First-principles data

r2SCAN predicts that La3ZnAlS7 (space group P63, #173) has a Raman shift of the strongest line of 327 cm⁻¹, a percentage of the total Raman spectral area in the strongest line of 22, a Raman scattering efficiency of the most intense mode of 330 ×10⁻⁹ per cm per sr, a summed Raman efficiency ΣS_i (all peaks) of 1500 ×10⁻⁹ per cm per sr and an average ion-clamped dielectric constant of 6.13.